Computed values

Ce2Ir3PdSi4 in P-4m2; PBEsol+U; unit cell volume (10 atoms): 168.6 Å³
Ca1 O6 Sn2 Zn3 in P4mm, no. 99; rev-vdW-DF2; unit cell volume (Z = 1): 194.5 Å³
ZrBrCl in P-3m1; r²SCAN+rVV10; unit cell volume: 277.8 Å³; number of atoms in the cell: 12
La1 Mn5 O13 Sr4 in Pm, no. 6; PBE+U; unit cell volume (23 atoms): 301.5 Å³; volume per atom: 13.11 Å³
Ga1 Li1 Mn2 O6 in R3, no. 146; r²SCAN+U; unit cell volume (hexagonal axes): 278.1 Å³; number of formula units Z: 3; volume per atom: 9.270 Å³
Pd1 Si3 Ti2 V2 in Pmmm, no. 47; r2SCAN; unit cell volume: 109.7 Å³; number of atoms in the cell: 8
Ag1 Al1 Hg2 Se4 in I-42m, no. 121; r²SCAN+rVV10; unit cell volume (16 atoms): 424.8 Å³
Cu2 O1 S1 in P-4m2, no. 115; PBEsol; unit cell volume: 54.45 Å³; number of formula units Z: 1
Bi1 Pd1 Te3 in R3m, no. 160; PBE; unit cell volume (hexagonal axes): 432.6 Å³; number of formula units Z: 3
Ag1 Au1 Br6 Rb1 in P1, no. 1; r²SCAN+rVV10; unit cell volume (Z = 1): 299.2 Å³; volume per atom: 33.25 Å³
Be2GaAl5Si2N10 in P21; r2SCAN; unit cell volume: 386.8 Å³; number of formula units Z: 2
Cu1 Lu1 Sn1 in P6₃mc, no. 186; MS0; unit cell volume: 119.0 Å³; number of formula units Z: 2
nevskite (BiSe) in P-3m1; r²SCAN+D3(BJ); unit cell volume: 359.5 Å³; number of formula units Z: 6
Mg3Hg3S4Te2 in P3m1; rev-vdW-DF2; unit cell volume: 335.0 Å³; number of atoms in the cell: 12
C7H6N4S in P-1; r²SCAN+D3(BJ); unit cell volume (36 atoms): 383.3 Å³
Bi2SbAsSe3Te3 in Pm; PET-OMAD-S+D3(BJ) (machine-learned potential); unit cell volume (Z = 1): 270.0 Å³
Ca1 Li1 Sb1 in P4/nmm, no. 129; r²SCAN+rVV10; unit cell volume (Z = 2): 148.3 Å³
Os1 Ta2 W1 in Fm-3m, no. 225; r2SCAN; unit cell volume (Z = 4): 261.0 Å³; volume per atom: 16.31 Å³
Fe1 Ga1 Mn1 Ni1 in F-43m, no. 216; LDA; unit cell volume (16 atoms): 177.1 Å³
pyrite-type SiAs₂; r2SCAN; unit cell volume (Z = 4): 222.0 Å³
Ga6 Hf1 Y1 in P4/mmm, no. 123; r2SCAN; unit cell volume (8 atoms): 143.0 Å³; volume per atom: 17.87 Å³
Ba1 La3 Mn4 O10 in Cc, no. 9; r²SCAN+U; unit cell volume (72 atoms): 1044 Å³
Ag1 B2 F8 in C2/m, no. 12; r²SCAN+rVV10; unit cell volume: 250.6 Å³; number of atoms in the cell: 22
Co3 Sc1 Zr2 in P-3m1, no. 164; r2SCAN; unit cell volume (6 atoms): 97.14 Å³; volume per atom: 16.19 Å³
Rb2BaVI6 in P21/c; PBE; unit cell volume (20 atoms): 900.8 Å³
B3 Hg1 Sc2 in P-3m1, no. 164; r²SCAN+rVV10; unit cell volume: 154.1 Å³; number of formula units Z: 2
As1 B5 N3 P1 in Imm2, no. 44; r2SCAN; unit cell volume: 166.8 Å³; number of formula units Z: 2; volume per atom: 8.339 Å³
Al6 Ba3 K1 Na1 O12 in R-3m, no. 166; r2SCAN; unit cell volume (hexagonal axes): 1360 Å³; number of atoms in the cell: 69
Dy1 K1 Te2 in R-3m, no. 166; HSE06+D3; unit cell volume (hexagonal axes, Z = 3): 397.3 Å³; volume per atom: 33.11 Å³
Cu1 Rh3 in I4/mmm, no. 139; optPBE-vdW; unit cell volume (8 atoms): 110.0 Å³
Bi4 Po3 in R-3m, no. 166; vdW-DF-cx; unit cell volume (hexagonal axes): 741.7 Å³; number of formula units Z: 3; volume per atom: 35.32 Å³
half-Heusler LiZnN; LDA; unit cell volume (12 atoms): 109.5 Å³; volume per atom: 9.125 Å³